[r2SCAN] hexagonal GeMoPd [P-62m]: cell volume V (9 atoms) = 136.1 Å³
[r2SCAN+rVV10] orthorhombic Bi2O6ZnZr [Pba2]: cell volume (40 atoms) = 540.4 Å³
[HSE12] MnGa2In6 [P-62m]: cell volume V = 213.9 Å³, number of formula units Z = 1
[r2SCAN] orthorhombic Cl2NaO2Os [Amm2]: volume of the conventional unit cell (Z = 2) = 217.4 Å³
[PBEsol] orthorhombic Ce2GdMn6Si6 [Fmmm]: cell volume V (Z = 4) = 927.6 Å³, volume per atom = 15.46 Å³
[PBEsol] rhombohedral F12Na4SiTi [R-3m]: cell volume V (hexagonal axes, 54 atoms) = 676.8 Å³
[PBE] trigonal CGeSiSn [P3m1]: unit cell volume = 75.82 Å³, number of formula units Z = 1
[HSE06] Y2CoPtC [P4/mmm]: volume of the unit cell (Z = 1) = 87.03 Å³
[SevenNet-0+D3(BJ) (machine-learned potential)] LaZnPO [P4/nmm]: cell volume = 139.7 Å³, number of atoms in the cell = 8
[r2SCAN+U] triclinic CuFNbO3 [P-1]: unit cell volume = 150.0 Å³, number of atoms in the cell = 12
[PBEsol] tetragonal F4MnNi [P4/nbm]: cell volume (12 atoms) = 132.4 Å³
[r2SCAN] FeB-type SiTi [Pnma]: conventional cell volume = 117.9 Å³, number of atoms in the cell = 8, volume per atom = 14.74 Å³
[PBE] Na2Cr2SiO6 [C2]: unit cell volume (Z = 2) = 236.7 Å³
[r2SCAN+rVV10] orthorhombic Au3Tm [Pmmn]: unit cell volume = 150.4 Å³, number of atoms in the cell = 8
[HSE06] cubic HfW4Zr [F-43m]: volume of the unit cell = 439.1 Å³, number of formula units Z = 4, volume per atom = 18.30 Å³
[r2SCAN+rVV10] beta-HfNBr [R-3m]: unit-cell volume (hexagonal axes) = 327.9 Å³, number of formula units Z = 6